DFT results

Within DFT (r2SCAN), orthorhombic NpCm2N4 (Pbam) is found to have a distance between the nearest neptunium and nitrogen atoms of 2.05 angstrom and a dNN(Cm–N) of 2.37 angstrom.
Within DFT (r2SCAN), triclinic NaNbAs2O7 (P1) is found to have a distance between the nearest arsenic and oxygen atoms of 1.66 angstrom, a distance between the nearest niobium and oxygen atoms of 1.73 angstrom and a distance between the nearest sodium and oxygen atoms of 2.34 angstrom.
the (331) cubic Ti2VGa surface (Fm-3m) was studied in DFT (r2SCAN), where its work function φ equals 3.79 eV.
MnRhAgSn (F-43m) was studied in DFT (r2SCAN), where its ρ equals 9.635 g/cm³, its nearest-neighbor distance averaged over all atoms equals 2.781 angstrom, its a-axis lattice constant equals 6.423 angstrom and its average Mn-site bond length (8 nearest neighbors) equals 2.781 angstrom.